crystal, symmetry, case, functional, remark, result, expt.
Mg2NiN2, C2/m, -, r²SCAN, -, density 3.741 g/cm³; mean distance to the nearest neighbour 1.923 Å; lattice constant a 10.41 Å; lattice constant b 4.103 Å; lattice constant c 6.679 Å; β of the conventional cell 122.7 °, -
(331)-oriented NaCl-type zinc(II) selenide surface, -, -, r²SCAN, perhaps lowered by a distortion, surface energy 0.25 J/m², "ZnSe (F-43m): surface energy 0.6 J/m² ((110) face, fracture energy, fracture experiments)"
Fe₂InGa₃Se₈, C2, no spin, GGA-PBEsol, -, density of states within about 0.4 eV of the Fermi level 0.932 states/eV per atom; energy relative to the ferromagnetic start 963.1 meV per Fe atom, -
MoCu3S4, P-43m, -, DFT-LDA, doubtful: it includes the strain energy of another functional's geometry, formation energy -0.42 eV per atom, -